[PBEsol] Sc4AsSe3 (space group Cmmm), -1.5% uniaxial strain along [010]: mean atomic volume = 19.5 A^3/atom
[r2SCAN] CoCrB metallic glass (atomic ratio Co:Cr:B = 74:5:21) (remark: a learned potential made the glass): mass density ρm = 8.209 g/cc, mean number of nearest neighbours = 12.31, average distance between bonded atoms = 2.410 Å, per-atom formation energy = 0.045 eV atom⁻¹
[PET-OMat-S (machine-learned potential)] Ti2Ta2CoAl7 (space group #44), -0.5% biaxial strain in the (001) plane: strain energy = 0.487 meV per atom, mean in-plane normal stress in the tension-positive convention = -1.073 GPa
[PBEsol+DMFT] niobium (space group #229): maximum dynamically screened moment of a d shell in the paramagnetic state = 0.139 μ_B, maximum equal-time d-shell moment = 1.745 μ_B, m*/m_band = 1.122